Calculated properties

According to r2SCAN with HSE06 band edges, a vacancy on the tin sublattice (V_Sn) in chalcopyrite SnMgP2 (under the most favorable growth conditions for the defect) (remark: further charges may be stable) has a formation energy with Fermi level in mid gap of 2.20 eV. According to r2SCAN with HSE06 band edges, lithium on the strontium site (Li_Sr) in tetragonal SrLi2GeS4 (No. 121) has a zero phonon line (electron capture at charge 0) of 2.78 eV, a relaxation energy (electron capture at charge 0) of 0.62 eV, a mean phonon energy (electron capture at charge 0) of 34 meV, a lower bound on the Huang Rhys factor (electron capture at charge 0) of 18.2, a classical barrier to nonradiative capture (electron capture at charge 0) of 1.87 eV and an emission peak if radiative (electron capture at charge 0) of 2.16 eV.